Pd$_{5}$Si$_{2}$ (space group No. 15) by DFT-r2SCAN -> square root of the mean-square Fermi velocity 0.52 ×10⁶ m/s, logarithmic average phonon frequency ω$_{log}$ 9.9 meV, Allen–Dynes root-mean-square phonon frequency ω$_{2}$ 17 meV, λ⟨(ħω)²⟩ 120 meV², median phonon energy weighted by α²F(ω)/ω 8.9 meV, phonon cutoff energy 50 meV